Simulation summary

At the r2SCAN level, Ra$_{2}$LaSbO$_{6}$ (space group Fm-3m) shows a volume of 16.7 Å³/atom.
At the r2SCAN level, Li$_{3}$BiO$_{4}$ (space group P4$_{2}$/mnm) shows a volume of 10.0 Å³/atom.
At the PBE level, CaCuBi (space group P63mc) shows a volume of 24.4 Å³/atom.
At the HSE06 level, KLiO (space group P63/mmc) shows a volume of 13.7 Å³/atom.